* Tl2NpPuSe4 (P2/m): r²SCAN+rVV10 net magnetic moment μ 0.0 μ_B/atom
* RbUO3I (No. 11): r²SCAN+rVV10 principal EFG component Vzz at the I site -18.8 ×10²¹ V/m², iodine electric field gradient (EFG) asymmetry parameter 0.10, I quadrupolar coupling magnitude 313 MHz, highest nuclear quadrupole resonance frequency of iodine 93.8 MHz